Calculated properties

When monoclinic SrMg3SnN4 in Cm, no. 8 is calculated with r²SCAN (remark: doubtful), the hole conductivity effective mass (directional harmonic mean) is 1.193 m₀. When Ag2GaAlSe4 in I-4 is calculated with r2SCAN+rVV10, the bulk elastic modulus is 60 GPa. When cubic BaLaFe2O6 in Fm-3m, no. 225 is calculated with r2SCAN+U, the net spin moment is 0.00 μB/atom. We ran r2SCAN+rVV10 with HSE06 band edges on the Tl(0001)–Ta2O5(111) interface and found that its Φ_Bn is 0.79 eV.